DFT results

CuSbF6 (Fm-3m) by r2SCAN (remark: has imaginary modes) => wavenumber of the most imaginary phonon mode -29 cm^-1
Mg6CrO8 (Fm-3m) by r2SCAN+U (remark: has imaginary modes) => wavenumber of the most imaginary phonon mode -142 cm^-1, highest lattice vibrational frequency 714 cm^-1, ωLO,max at Γ 705 cm^-1
GdCd4O(BO3)3 (Cm) by r2SCAN (remark: has imaginary modes) => wavenumber of the most imaginary phonon mode -41 cm^-1, highest lattice vibrational frequency 1344 cm^-1, ωLO,max at Γ 1339 cm^-1
antiperovskite Mn3NiN (Pm-3m) by r2SCAN (remark: has imaginary modes) => wavenumber of the most imaginary phonon mode -45 cm^-1, highest lattice vibrational frequency 668 cm^-1
Ba3SnO5 (I4/mcm) by r2SCAN (remark: has imaginary modes) => wavenumber of the most imaginary phonon mode -124 cm^-1, highest lattice vibrational frequency 714 cm^-1, ωLO,max at Γ 714 cm^-1
SrBi2Ta2O9 (Aea2) by r2SCAN (remark: has imaginary modes) => wavenumber of the most imaginary phonon mode -66 cm^-1, highest lattice vibrational frequency 937 cm^-1
BaTiSe3 (P63/mmc) by r2SCAN+rVV10 (remark: has imaginary modes) => wavenumber of the most imaginary phonon mode -103 cm^-1
TiGeO3 (I4/m) by r2SCAN+U+rVV10 (remark: has imaginary modes) => wavenumber of the most imaginary phonon mode -177 cm^-1, highest lattice vibrational frequency 859 cm^-1, ωLO,max at Γ 841 cm^-1
Cu3PO4 (P-43m) by r2SCAN (remark: has imaginary modes) => wavenumber of the most imaginary phonon mode -168 cm^-1
InAlSe2 (C2/c) by r2SCAN+rVV10 (remark: has imaginary modes) => wavenumber of the most imaginary phonon mode -23 cm^-1, highest lattice vibrational frequency 426 cm^-1
NH5VSe2O7 (P21/m) by r2SCAN+U (remark: has imaginary modes) => wavenumber of the most imaginary phonon mode -610 cm^-1, highest lattice vibrational frequency 3450 cm^-1, ωLO,max at Γ 3450 cm^-1
Ca3Fe3SbSi2O14 (P321) by r2SCAN+U (remark: has imaginary modes) => wavenumber of the most imaginary phonon mode -38 cm^-1, highest lattice vibrational frequency 1019 cm^-1, ωLO,max at Γ 1010 cm^-1